Computed values

r2SCAN meta-GGA predicts that orthorhombic ZnAgLa [Pnma, orthorhombic] has an EFG V_zz (Zn) of 5.16 ×10²¹ V/m², an asymmetry parameter η of the Zn EFG tensor of 0.01, an absolute value of eQV_zz/h at the zinc nucleus of 15.2 MHz and a highest nuclear quadrupole resonance frequency of zinc of 4.57 MHz. r2SCAN meta-GGA predicts that monoclinic RuBa2F8 [C2/m, monoclinic] has an EFG V_zz (Ba) of 12.2 ×10²¹ V/m², an asymmetry parameter η of the Ba EFG tensor of 0.28, an absolute value of eQV_zz/h at the barium nucleus of 69.6 MHz, a highest nuclear quadrupole resonance frequency of barium of 35.3 MHz, an EFG V_zz (Ru) of 16.4 ×10²¹ V/m² and an asymmetry parameter η of the Ru EFG tensor of 0.03. r²SCAN+rVV10 predicts that triclinic C5H9Al3FN2O12P3 [P-1, triclinic] has an EFG V_zz (F) of -7.06 ×10²¹ V/m² and an asymmetry parameter η of the F EFG tensor of 0.51. r2SCAN meta-GGA gives monoclinic caesium disulfate (Cs2S2O7) [C2/c, monoclinic] an EFG V_zz (Cs) of 7.02 ×10²¹ V/m², an asymmetry parameter η of the Cs EFG tensor of 0.68, an absolute value of eQV_zz/h at the cesium nucleus of 0.582 MHz, a highest nuclear quadrupole resonance frequency of cesium of 0.119 MHz, an EFG V_zz (S) of 7.86 ×10²¹ V/m² and an asymmetry parameter η of the S EFG tensor of 0.11. r2SCAN meta-GGA gives orthorhombic IrNiY6 [Pmc21, orthorhombic] an EFG V_zz (Ni) of 6.00 ×10²¹ V/m², an asymmetry parameter η of the Ni EFG tensor of 0.49, an absolute value of eQV_zz/h at the nickel nucleus of 23.5 MHz and a highest nuclear quadrupole resonance frequency of nickel of 12.2 MHz. r2SCAN meta-GGA predicts that hexagonal AlGaSc [P63/mmc, hexagonal] has an EFG V_zz (Sc) of -2.75 ×10²¹ V/m², an asymmetry parameter η of the Sc EFG tensor of 0.00, an absolute value of eQV_zz/h at the scandium nucleus of 14.6 MHz, a highest nuclear quadrupole resonance frequency of scandium of 3.14 MHz, an EFG V_zz (Ga) of 4.50 ×10²¹ V/m² and an asymmetry parameter η of the Ga EFG tensor of 0.00. r2SCAN meta-GGA gives rhombohedral Cu2PtLa [R3m, rhombohedral] an EFG V_zz (La) of -10.4 ×10²¹ V/m², an asymmetry parameter η of the La EFG tensor of 0.00, an absolute value of eQV_zz/h at the lanthanum nucleus of 52.0 MHz and a highest nuclear quadrupole resonance frequency of lanthanum of 11.1 MHz. r2SCAN meta-GGA predicts that cubic Al2Ni6B [Fm-3m, cubic] has an EFG V_zz (Ni) of -0.50 ×10²¹ V/m², an asymmetry parameter η of the Ni EFG tensor of 0.00, an absolute value of eQV_zz/h at the nickel nucleus of 1.95 MHz, a highest nuclear quadrupole resonance frequency of nickel of 0.976 MHz, an EFG V_zz (Al) of 0.00 ×10²¹ V/m² and an EFG V_zz (B) of 0.00 ×10²¹ V/m². r2SCAN meta-GGA gives tetragonal PdRu2Y3 [P4/mmm, tetragonal] an EFG V_zz (Ru) of 1.49 ×10²¹ V/m², an asymmetry parameter η of the Ru EFG tensor of 0.00, an absolute value of eQV_zz/h at the ruthenium nucleus of 16.6 MHz, a highest nuclear quadrupole resonance frequency of ruthenium of 4.98 MHz, an EFG V_zz (Pd) of -5.79 ×10²¹ V/m² and an asymmetry parameter η of the Pd EFG tensor of 0.00. r²SCAN+rVV10 gives monoclinic sodium yttrium bromide (Na3YBr6) [P21/c, monoclinic] an EFG V_zz (Y) of -1.12 ×10²¹ V/m² and an asymmetry parameter η of the Y EFG tensor of 0.46. r2SCAN meta-GGA predicts that monoclinic dimagnesium tricarbide (Mg2C3) [C2/m, monoclinic] has an EFG V_zz (Mg) of 0.78 ×10²¹ V/m², an asymmetry parameter η of the Mg EFG tensor of 0.45, an absolute value of eQV_zz/h at the magnesium nucleus of 3.75 MHz and a highest nuclear quadrupole resonance frequency of magnesium of 1.09 MHz. r2SCAN meta-GGA predicts that monoclinic Au5Ag6Mg [C2/m, monoclinic] has an EFG V_zz (Mg) of 0.78 ×10²¹ V/m², an asymmetry parameter η of the Mg EFG tensor of 0.23, an absolute value of eQV_zz/h at the magnesium nucleus of 3.75 MHz and a highest nuclear quadrupole resonance frequency of magnesium of 1.11 MHz. r2SCAN meta-GGA gives La2Ir3Al9 [Cmcm] an EFG V_zz (La) of -1.97 ×10²¹ V/m², an asymmetry parameter η of the La EFG tensor of 0.66, an absolute value of eQV_zz/h at the lanthanum nucleus of 9.79 MHz and a highest nuclear quadrupole resonance frequency of lanthanum of 2.00 MHz. r²SCAN+rVV10 predicts that triclinic AuRbI2Br6 [P-1, triclinic] has an EFG V_zz (Rb) of 3.04 ×10²¹ V/m², an asymmetry parameter η of the Rb EFG tensor of 0.92, an absolute value of eQV_zz/h at the rubidium nucleus of 9.80 MHz, a highest nuclear quadrupole resonance frequency of rubidium of 5.55 MHz, an EFG V_zz (I) of 167 ×10²¹ V/m² and an asymmetry parameter η of the I EFG tensor of 0.04. r2SCAN meta-GGA predicts that orthorhombic Al5CuPtLa [Imm2, orthorhombic] has an EFG V_zz (La) of 12.9 ×10²¹ V/m², an asymmetry parameter η of the La EFG tensor of 0.09, an absolute value of eQV_zz/h at the lanthanum nucleus of 64.1 MHz, a highest nuclear quadrupole resonance frequency of lanthanum of 13.7 MHz and an EFG V_zz (Cu) of -0.65 ×10²¹ V/m². r2SCAN meta-GGA predicts that tetragonal Ni12CrSb3 [P4/mmm, tetragonal] has an EFG V_zz (Cr) of 0.95 ×10²¹ V/m², an asymmetry parameter η of the Cr EFG tensor of 0.00, an absolute value of eQV_zz/h at the chromium nucleus of 3.45 MHz and a highest nuclear quadrupole resonance frequency of chromium of 1.73 MHz. r2SCAN meta-GGA gives cubic InNiY4 [F-43m, cubic] an EFG V_zz (Ni) of 6.42 ×10²¹ V/m², an asymmetry parameter η of the Ni EFG tensor of 0.00, an absolute value of eQV_zz/h at the nickel nucleus of 25.2 MHz, a highest nuclear quadrupole resonance frequency of nickel of 12.6 MHz, an EFG V_zz (In) of 11.0 ×10²¹ V/m² and an asymmetry parameter η of the In EFG tensor of 0.00. r2SCAN meta-GGA predicts that Cs2NaMn(CN)6 [P21/c] has an EFG V_zz (Cs) of -2.71 ×10²¹ V/m², an asymmetry parameter η of the Cs EFG tensor of 0.63, an absolute value of eQV_zz/h at the cesium nucleus of 0.224 MHz, a highest nuclear quadrupole resonance frequency of cesium of 0.046 MHz, an EFG V_zz (Na) of -0.30 ×10²¹ V/m² and an asymmetry parameter η of the Na EFG tensor of 0.59. r2SCAN meta-GGA predicts that monoclinic Ra2YB2O6Cl [P21/m, monoclinic] has an EFG V_zz (Y) of 3.24 ×10²¹ V/m², an asymmetry parameter η of the Y EFG tensor of 0.14, an EFG V_zz (Cl) of -1.24 ×10²¹ V/m², an asymmetry parameter η of the Cl EFG tensor of 0.82, an absolute value of eQV_zz/h at the chlorine nucleus of 2.44 MHz and a highest nuclear quadrupole resonance frequency of chlorine of 1.35 MHz. r²SCAN+rVV10 predicts that C8H8Br2CdN2S2 [P-1] has an EFG V_zz (Cd) of -4.86 ×10²¹ V/m² and an asymmetry parameter η of the Cd EFG tensor of 0.29. r²SCAN+U predicts that Rb2AcNp2O7 [P21] has an EFG V_zz (Ac) of 32.2 ×10²¹ V/m² and an asymmetry parameter η of the Ac EFG tensor of 0.12. r2SCAN meta-GGA predicts that orthorhombic AuAgYLa [Amm2, orthorhombic] has an EFG V_zz (La) of 6.50 ×10²¹ V/m², an absolute value of eQV_zz/h at the lanthanum nucleus of 32.4 MHz, a highest nuclear quadrupole resonance frequency of lanthanum of 6.93 MHz, an EFG V_zz (Y) of 2.47 ×10²¹ V/m² and an asymmetry parameter η of the Y EFG tensor of 0.68. r²SCAN+U+rVV10 predicts that monoclinic VTl2HCl6 [P21/c, monoclinic] has an EFG V_zz (Tl) of 6.46 ×10²¹ V/m², an asymmetry parameter η of the Tl EFG tensor of 0.77, an EFG V_zz (V) of -6.40 ×10²¹ V/m², an asymmetry parameter η of the V EFG tensor of 0.14, an absolute value of eQV_zz/h at the vanadium nucleus of 8.05 MHz and a highest nuclear quadrupole resonance frequency of vanadium of 1.72 MHz. r2SCAN meta-GGA predicts that orthorhombic PtZrMg [Pnma, orthorhombic] has an EFG V_zz (Mg) of -0.31 ×10²¹ V/m², an asymmetry parameter η of the Mg EFG tensor of 0.69, an absolute value of eQV_zz/h at the magnesium nucleus of 1.49 MHz, a highest nuclear quadrupole resonance frequency of magnesium of 0.415 MHz, an EFG V_zz (Zr) of 2.26 ×10²¹ V/m² and an asymmetry parameter η of the Zr EFG tensor of 0.29.